CaPdGa11 (space group P-1), neutral Ga monovacancy (VGa) (10-fold site), 26 atoms/cell
functional: WC
mean density of states in a window of roughly ±0.4 eV centred on EF: 0.355 states/eV per atom

Ca2InSi2 (space group P4/mbm)
functional: r2SCAN
In quadrupolar coupling magnitude: 117 MHz
highest In NQR frequency: 19.5 MHz
silicon electric field gradient (Vzz): -4.35 ×10²¹ V/m²
Si quadrupolar asymmetry parameter ηQ: 0.52